Simulation summary

[DFT (PBEsol)] Sn5C3Ge2 (space group P3m1, no. 156): cell volume V = 201.2 Å³, number of formula units Z = 1
[DFT (r2SCAN)] Y3Si5ON9 (space group Pbcm, no. 57): cell volume = 856.8 Å³, number of formula units Z = 4
[MACE-MPA-0 (machine-learned potential)] α-quartz silicon dioxide: cell volume (Z = 3) = 120.4 Å³
[DFT (PBEsol)] NaSr2AsCl2 (space group P-6m2, no. 187): cell volume V = 173.3 Å³, number of atoms in the cell = 6
[DFT (PBEsol)] rock salt titanium mononitride: unit cell volume (Z = 4) = 74.43 Å³
[hybrid DFT (HSE06)] Ca2SSe (space group R3m): cell volume V (hexagonal axes) = 299.4 Å³, number of formula units Z = 3
[MACE-MPA-0 (machine-learned potential)] InGa4As3Sb2 (space group Imm2, no. 44): unit cell volume = 545.6 Å³, number of formula units Z = 2
[WC] FeCo3 (space group Pmmm, no. 47): conventional cell volume = 42.76 Å³, number of atoms in the cell = 4
[MACE-MPA-0+D3(BJ) (machine-learned potential)] ordered Zr0.5Ti0.5O2 (space group C2/m, no. 12): cell volume V (24 atoms) = 327.3 Å³
[r2SCAN+rVV10] InGa3S5 (space group P21): volume of the conventional unit cell (Z = 2) = 413.3 Å³
[DFT (PBEsol)] In3Ga2AlSb6 (space group Cm, no. 8): volume of the unit cell = 760.5 Å³, number of formula units Z = 2, volume per atom = 31.69 Å³
[DFT (r2SCAN)] Sn2C9Si5 (space group R3m, no. 160): cell volume (hexagonal axes) = 548.5 Å³, number of atoms in the cell = 48